Compound & Symmetry & Theory & Volume of the conventional unit cell (Z = 2) [Å³] \\
\hline
HfAl7 & P4/mmm, no. 123 & r²SCAN+rVV10 & 261.6 \\